- Mn-Co compound MnCo3 [P-6m2]: r²SCAN electron occupation of the 3d subshell per manganese atom 5.8, mean energy of the filled manganese 3d states measured from the Fermi level -2.36 eV, electron occupation of the 3d subshell per cobalt atom 7.8, mean energy of the filled cobalt 3d states measured from the Fermi level -2.52 eV
- KScP2Se7 [C2]: r²SCAN+rVV10 electron occupation of the 3p subshell per potassium atom 6.0, potassium 3p band centre (filled states only, valence band top at zero) -13.35 eV, electron occupation of the 3d subshell per scandium atom 1.6, scandium 3d band centre (filled states only, valence band top at zero) -1.92 eV, electron occupation of the 3p subshell per phosphorus atom 3.0, electron occupation of the 4p subshell per selenium atom 4.5
- rubidium scandium vanadium chloride (RbScVCl6) [P-31c]: r²SCAN+U+rVV10 electron occupation of the 4p subshell per rubidium atom 6.0, rubidium 4p band centre (filled states only, valence band top at zero) -10.52 eV, electron occupation of the 3d subshell per scandium atom 1.5, electron occupation of the 3d subshell per vanadium atom 3.6, vanadium 3d band centre (filled states only, valence band top at zero) -0.85 eV, electron occupation of the 3p subshell per chlorine atom 5.5
- calcium iron phosphide (CaFe5P3) [Cmcm]: r²SCAN electron occupation of the 3d subshell per iron atom 6.8, mean energy of the filled iron 3d states measured from the Fermi level -2.82 eV, electron occupation of the 3p subshell per phosphorus atom 4.1, mean energy of the filled phosphorus 3p states measured from the Fermi level -4.84 eV
- In-Ga-Bi compound In2GaBi2 [Ibam]: r²SCAN+rVV10 electron occupation of the 5s subshell per indium atom 1.3, mean energy of the filled indium 5s states measured from the Fermi level -4.68 eV, electron occupation of the 5p subshell per indium atom 1.7, electron occupation of the 4s subshell per gallium atom 1.3, mean energy of the filled gallium 4s states measured from the Fermi level -5.48 eV, electron occupation of the 4p subshell per gallium atom 1.9
- cadmium manganese protactinium oxide (CdMnPa2O8) [C2]: r²SCAN electron occupation of the 5f subshell per protactinium atom 1.4, protactinium 5f band centre (filled states only, valence band top at zero) -2.14 eV, electron occupation of the 2p subshell per oxygen atom 4.7, oxygen 2p band centre (filled states only, valence band top at zero) -2.46 eV
- Y-Cu-Sn compound Y12Cu6Sn [Im-3]: r²SCAN electron occupation of the 5p subshell per tin atom 3.4, mean energy of the filled tin 5p states measured from the Fermi level -2.37 eV
- sodium protactinium sulfide (Na5PaS5) [C2/m]: r²SCAN electron occupation of the 6d subshell per protactinium atom 2.8, electron occupation of the 5f subshell per protactinium atom 1.7, protactinium 5f band centre (filled states only, valence band top at zero) -0.89 eV, electron occupation of the 3p subshell per sulfur atom 4.9, sulfur 3p band centre (filled states only, valence band top at zero) -1.26 eV